Simulation summary

* hcp Ag (space group P63/mmc): EAM (force field) unit-cell volume 34.00 Å³, number of atoms in the cell 2, volume per atom 17.00 Å³
* CdZn4Se5 (space group I-4m2): HSE06+D3 unit-cell volume 464.8 Å³, number of formula units Z 2, volume per atom 23.24 Å³
* MnOs (space group Pnma): DFT (PBE) unit-cell volume (Z = 4) 101.2 Å³
* KO4Cl (space group I-42m): hybrid DFT (HSE06) unit-cell volume 210.8 Å³, number of formula units Z 2
* RbBr2 (space group C2/m): DFT (r2SCAN) unit-cell volume 487.2 Å³, number of formula units Z 4
* Na2HgTe (space group Fm-3m): DFT (r2SCAN) unit-cell volume (Z = 4) 438.8 Å³
* ZrPt6Ag (space group P4/mmm): PET-OMat-S (machine-learned potential) unit-cell volume 130.2 Å³, number of formula units Z 1, volume per atom 16.27 Å³
* HfNi4Rh (space group F-43m): DFT (r2SCAN) unit-cell volume 298.8 Å³, number of formula units Z 4
* AgBi7Ge8Te20 (space group P1): r2SCAN+rVV10 unit-cell volume 1099 Å³, number of atoms in the cell 36
* LaCoIn6 (space group P4/mmm): hybrid DFT (HSE06) unit-cell volume 192.9 Å³, number of formula units Z 1
* K2SrHfH8 (space group I-4): DFT (r2SCAN) unit-cell volume (Z = 2) 342.2 Å³
* Na2AgSbS4 (space group I-4): DFT (r2SCAN) unit-cell volume 429.4 Å³, number of atoms in the cell 16, volume per atom 26.84 Å³
* dicalcium plumbide (space group Fm-3m): DFT (r2SCAN) unit-cell volume 437.0 Å³, number of formula units Z 4
* YGaN2 (space group P3_121): DFT (PBEsol) unit-cell volume 162.9 Å³, number of formula units Z 3
* Hf2IrAl5 (space group C2/m): hybrid DFT (HSE06) unit-cell volume 271.4 Å³, number of atoms in the cell 16
* BeFeSi (space group I4mm): DFT (r2SCAN) unit-cell volume (6 atoms) 57.24 Å³
* Fe21Ge4BAs3 (space group P-3m1): DFT (r2SCAN) unit-cell volume 358.4 Å³, number of formula units Z 1
* CdCr2Te4 (space group R-3m): r2SCAN+rVV10 unit-cell volume (hexagonal axes, Z = 3) 541.2 Å³
* AgCaAlAs2 (space group Pmmm): PET-OMat-S (machine-learned potential) unit-cell volume (Z = 1) 138.7 Å³
* NbSSe (space group P63mc): PBE+D3(BJ) unit-cell volume 120.3 Å³, number of formula units Z 2
* magnesium indium selenide (space group R-3m): HSE06+D3 unit-cell volume (hexagonal axes, 21 atoms) 547.1 Å³, volume per atom 26.05 Å³
* GdFe3 (space group R-3m): PET-OMat-S (machine-learned potential) unit-cell volume (hexagonal axes, 36 atoms) 552.1 Å³, volume per atom 15.34 Å³
* CoRh2Zn (space group P4/mmm): DFT (r2SCAN) unit-cell volume (Z = 1) 52.67 Å³
* Sc2Zr3Si4 (space group P2_1/c): DFT (PBE) unit-cell volume 341.8 Å³, number of formula units Z 2, volume per atom 18.99 Å³